DFT results

crystal, functional, unit cell volume (Z = 2) [Å³]
stishovite (silicon(IV) oxide), LDA+U, 46.14